Computed values

| Formula | Symmetry | System | Theory | Remark | Result |
|---|---|---|---|---|---|
| C20H20N2O8Zn | P-1, #2 | - | r2SCAN+rVV10 | - | rigidity modulus 9.4 GPa; tensile modulus 24.9 GPa; ν 0.32; ρ_calc 1.80 g/cm³; bulk modulus (K) 20.4 GPa; universal anisotropy index A^U 5.2 |
| RbSb2Se4 | P-1, #2 | S(Se) (site 3 of 4), 1 in 24 | HSE06 | doubtful: it includes the strain energy of another functional's geometry | substitution energy 0.02 eV |
| SnTaNi2 | P6_3/mmc, #194 | - | r²SCAN | - | resistivity × MFP, worst axis 16.7 ×10⁻¹⁶ Ω m² |
| RhRuMg2As2 | Ibam, #72 | - | r²SCAN | - | Ru 4d electron count per atom (filled states) 7.5; centre of gravity of the occupied Ru 4d states with respect to the Fermi energy -2.85 eV; Rh 4d electron count per atom (filled states) 8.4; centre of gravity of the occupied Rh 4d states with respect to the Fermi energy -3.14 eV; As 4s electron count per atom (filled states) 1.7; centre of gravity of the occupied As 4s states with respect to the Fermi energy -12.27 eV |
| monoclinic double perovskite HfMgLa2O6 | - | - | r2SCAN+U, at the ground state's structure | - | estimated depth of the Ce³⁺ 5d level below the conduction band edge 0.24 eV |
| TcSnF6 | R-3, #148 | - | r²SCAN | - | volume 16.2 A^3/atom |
| MnLu2S4 thiospinel | - | - | r²SCAN | - | electric field gradient asymmetry η at the sulfur nucleus 0.00; unsigned quadrupole coupling constant (QCC) of S 6.02 MHz; position of the highest-frequency peak in the sulfur NQR spectrum 3.01 MHz |
| CaNiGe3 | Pm-3n | (110) surface, no spin | r²SCAN | - | E_surf 0.68 J m⁻² |
| HfZnMgO4 | Imma, #74 | - | PET-OMat-S+D3(BJ) (machine-learned potential) | - | wavenumber of the lowest-lying optical phonon at the Brillouin zone centre (negative if imaginary) 70.04 1/cm; lattice thermal conductivity at 300 K, averaged over x, y and z 10.14 W m-1 K-1; isotopically pure lattice thermal conductivity κ_pure at 300 K, averaged over x, y and z 10.27 W m-1 K-1 |
| AuIr3Y2Si4 | P-4m2, #115 | - | r²SCAN | - | rigidity modulus 32.1 GPa; tensile modulus 90.6 GPa; ν 0.41; ρ_calc 10.4 g/cm³; bulk modulus (K) 172 GPa; universal anisotropy index A^U 13 |
| FeSi-type OsSi | P213 | at 600 K | r²SCAN | - | lattice thermal conductivity κL 7.9 W m-1 K-1; phonon thermal conductivity of the isotopically pure crystal 8.0 W m-1 K-1; lattice thermal conductivity at a grain size of 100 nm 5.9 W m-1 K-1; lattice heat diffusivity 2.7 mm²/s; isochoric heat capacity per unit volume 2.96 MJ/(m³ K); heat-capacity-weighted mean anharmonic linewidth relative to frequency (%) 1.1 |
| HgMg2S3 | Fdd2, #43 | - | a calculation of effective masses (r2SCAN on HSE06's structure, without spin-orbit coupling) | - | electron density-of-states effective mass 0.27 m_0; m*_DOS,h 2.25 m_0; avg. mh* 1.54 m_0; smallest splitting between the lowest and next conduction bands near the conduction band minimum 0.94 eV; lightest principal electron mass 0.25 m_0; largest principal value of the conduction-band effective mass tensor 0.30 m_0 |
| 1L PtTe2 on a Cd(0001) electrode | - | - | r2SCAN+rVV10 with HSE06 band edges | this method failed a lab check: a barrier's change between two contacts, against spectra | Schottky barrier height for electrons 0.554 eV; Schottky barrier height for holes 0.0970 eV |
| W3TaHf4Si4 | I-42m, #121 | -0.75% biaxial strain in the (001) plane | MACE-MPA-0 (machine-learned potential) | - | wavenumber of the lowest-lying optical phonon at the Brillouin zone centre (negative if imaginary) -64.09 1/cm |
| Nb4NiBi2 | I4/mcm | - | revTPSS | - | magnetization M 0.00 μB per atom |
| In7Pt4Ba3 | C2/m, #12 | - | r²SCAN | - | Ba 5p electron count per atom (filled states) 5.9; centre of gravity of the occupied Ba 5p states with respect to the Fermi energy -13.42 eV; Pt 5d electron count per atom (filled states) 9.2; centre of gravity of the occupied Pt 5d states with respect to the Fermi energy -2.91 eV; In 5s electron count per atom (filled states) 1.3; centre of gravity of the occupied In 5s states with respect to the Fermi energy -5.38 eV |